Simulation summary

* tetragonal CsRbK2Ca4Bi4 in No. 107: HSE06 volume of the unit cell 1032 Å³, number of atoms in the cell 24